We ran PET-OMAD-S (machine-learned potential) on SiO2 (space group R32) and found that its volume of the conventional unit cell (hexagonal axes, Z = 9) is 436.2 Å³.
We ran PBE on Li3B2H (space group Cmcm) and found that its volume of the unit cell (Z = 4) is 248.9 Å³ and its volume per atom is 10.37 Å³.